Ba3SnTe3S (Cm) | PET-OMAD-S (machine-learned potential) | unit cell volume 1182 Å³ | number of formula units Z 4 | volume per atom 36.93 Å³